{"formula": "AlNb₂Mo₃", "sg": "P2/m, #10", "xc": "GGA-PBEsol", "electronic DOS in a window of about ±0.4 eV centered on the Fermi energy [states/eV per atom]": 0.839}
{"formula": "Sr₃Ca₃As₄P₂", "sg": "P6̄2m, #189", "xc": "HSE06 + SOC", "undoped Seebeck coefficient at 300 K [uV/K]": -491, "undoped Seebeck coefficient at 600 K [uV/K]": -309, "undoped Seebeck coefficient at 900 K [uV/K]": -243}
{"formula": "PmCoH₆", "sg": "R3̄m, #166", "xc": "r2SCAN shifted to the HSE06 gap", "static index of refraction (electronic only)": 2.44, "high-frequency relative permittivity": 5.94, "refractive index n (λ = 589 nm)": 2.56, "zero-frequency electronic birefringence Δn(0)": 0.056, "refractive-index anisotropy at 589 nm": 0.071, "Abbe number": 16}
{"formula": "cubic GeTe(110) on top of LaInO₃(001)", "xc": "r2SCAN+rVV10 with HSE06 band edges", "valence band offset Ev(film) − Ev(substrate) [eV]": 3.09}
{"formula": "Sr₆Sb₂AsSe", "sg": "P2₁/c, #14", "xc": "r2SCAN+rVV10", "As quadrupolar coupling magnitude [MHz]": 42.2, "highest ν_NQR(As) [MHz]": 24.3, "electric field gradient Vzz at Se [×10²¹ V/m²]": -4.76, "Se-site field-gradient asymmetry parameter": 0.80}
{"formula": "GaAl₂P₃", "sg": "C222, #21", "xc": "r²SCAN", "unit-cell parameter a [Å]": 5.471, "lattice parameter b [Å]": 16.41, "c lattice constant [Å]": 5.470, "density ρ [g/cm³]": 2.929, "average nearest-neighbor distance [Å]": 2.368}
{"formula": "ZnB₄O₇ (zinc tetraborate)", "sg": "Cmcm, #63", "xc": "r²SCAN", "average phonon frequency of the Zn atoms [cm-1]": 188, "average phonon frequency of the B atoms [cm-1]": 842, "average phonon frequency of the O atoms [cm-1]": 617}
{"formula": "BaSrAg₃", "sg": "Cmcm, #63", "xc": "r²SCAN", "formation energy per atom [eV per atom]": -0.28}
{"formula": "Cr₂(PO₄)₃", "sg": "R3̄c, #167", "xc": "r2SCAN+U", "relative change in magnetic moment per unit volumetric strain, (dM/M)/(dV/V)": 0.72, "bulk modulus of elasticity [GPa]": 52.9}
{"formula": "C₂₀H₁₄ClNO₄", "sg": "P1̄, #2", "xc": "r2SCAN+rVV10", "V/N [Å³/atom]": 9.9}
{"formula": "Sr₈As₅I", "sg": "I4̄, #82", "xc": "r2SCAN+rVV10", "splitting of the top two valence bands [eV]": 0.00}
{"formula": "amorphous Hf₀.₇₉Zr₀.₁₁Lu₀.₁O₁.₉₅", "xc": "r2SCAN+rVV10", "remark": "a learned potential made the glass", "amorphous limit of thermal conductivity (Cahill–Pohl) at 300 K [W/(m K)]": 0.92, "Cahill-Pohl minimum thermal conductivity at high temperature [W/(m K)]": 1.0, "longitudinal elastic wave speed [km/s]": 4.85, "shear wave speed [km/s]": 2.49}
{"formula": "NbW₆Mo₅", "sg": "Immm, #71", "xc": "r²SCAN", "Nb 4d contribution to N(EF) in states per eV per Nb atom": 0.32, "W 5d contribution to N(EF) in states per eV per W atom": 0.30, "Mo 4d contribution to N(EF) in states per eV per Mo atom": 0.41}
{"formula": "CaTiSiO5", "sg": "C2/c", "xc": "r²SCAN", "dν/dP of the highest-wavenumber mode [cm-1/GPa]": 5.8, "mode Grüneisen parameter γ(ω_max)": 0.77, "minimum mode Grüneisen parameter for frequencies at or above 50 cm-1": -2.1, "bulk modulus [GPa]": 132, "measured": "bulk modulus = 131.4 GPa (titanite A2/a, isothermal, high-pressure A2/a phase, fit to data above 3.6 GPa, K' fixed at 4, high-pressure X-ray diffraction)"}
{"formula": "Ca₃PtGa₃Sn₂", "sg": "P31m, #157", "case": "neutral V(Sn) center, 27 atoms per supercell, pure elements as reference", "xc": "r2SCAN+SOC", "remark": "doubtful: it includes the strain energy of another functional's geometry", "energy of formation [eV]": 0.93}
{"formula": "CoNi₄Cu₅", "sg": "C2/m, #12", "case": "(110) face, 10.1 Å slab", "xc": "HSE", "theoretical band gap [eV]": 0.00}
{"formula": "Al5Ga3P4As4", "sg": "P1", "case": "-1.5% uniaxial strain along [100]", "xc": "GGA-PBEsol", "electronic DOS in a window of about ±0.4 eV centered on the Fermi energy [states/eV per atom]": 0.301, "strain energy per atom [meV/atom]": 0.703, "σ (uniaxial, tension positive) [GPa]": -0.978}
{"formula": "ordered Hg₀.₁₂₅Cd₀.₈₇₅Te", "sg": "F4̄3m, #216", "xc": "r2SCAN+rVV10", "electric field gradient Vzz at Hg [×10²¹ V/m²]": 0.00}
{"formula": "ZrPdPtTl", "sg": "F4̄3m, #216", "xc": "HSE", "remark": "doubtful: it includes the strain energy of another functional's geometry", "formation energy per atom [eV per atom]": -0.74}
{"formula": "CsTa₃O₆(SeO₃)₂", "sg": "P3̄m1, #164", "case": "self-trapped hole (STH)", "xc": "r²SCAN", "polaron binding energy [eV]": 0.84, "energy level above the valence band maximum [eV]": 2.24, "strain energy of the distorted lattice [eV]": 1.40}
{"formula": "MgNi2Fe3Sb(PO4)6", "sg": "P1", "xc": "r2SCAN+U", "V/N [Å³/atom]": 12.1}
{"formula": "Ga₂S₃ (gallium(III) sulfide)", "sg": "R3̄m, #166", "xc": "r2SCAN + SOC", "remark": "The undoped crystal's own electrons and holes change the coefficient by 10 μV/K or more up to 10¹⁹ per cm³ at 600 K and up to 10²⁰ at 900 K, and the second set's often at heavier doping and lower temperature too. Those values, of which some even have their sign reversed, hang on the gap, and on giving electrons and holes the same relaxation time. r2SCAN usually makes a gap too narrow", "σaa/τ at zero doping and T = 300 K [×10¹⁸ per Ω m s]": 0.00028, "σaa/τ at zero doping and T = 600 K [×10¹⁸ per Ω m s]": 0.12, "σaa/τ at zero doping and T = 900 K [×10¹⁸ per Ω m s]": 1.2, "conductivity-to-relaxation-time ratio (undoped, c direction, 300 K) [×10¹⁸ per Ω m s]": 0.00037, "conductivity-to-relaxation-time ratio (undoped, c direction, 600 K) [×10¹⁸ per Ω m s]": 0.13, "conductivity-to-relaxation-time ratio (undoped, c direction, 900 K) [×10¹⁸ per Ω m s]": 1.0}
{"formula": "NiSi on Si(110), with segregated In", "xc": "r2SCAN with HSE06 band edges", "remark": "this method failed its lab check", "Schottky barrier Φn [eV]": 0.49, "Schottky barrier Φp [eV]": 0.63}
{"formula": "ordered NbGe₀.₅Si₀.₅Sb", "sg": "P4̄m2, #115", "xc": "r²SCAN", "electric field gradient Vzz at Nb [×10²¹ V/m²]": -6.38, "Nb-site field-gradient asymmetry parameter": 0.15, "Nb quadrupolar coupling magnitude [MHz]": 49.3, "highest ν_NQR(Nb) [MHz]": 8.21, "electric field gradient Vzz at Ge [×10²¹ V/m²]": -12.7, "Ge-site field-gradient asymmetry parameter": 0.00}